Calculated properties

Pt2Sn2TaY (space group Pmn2_1, orthorhombic)
functional: r²SCAN
unit cell volume: 263.0 Å³
number of formula units Z: 2
volume per atom: 21.92 Å³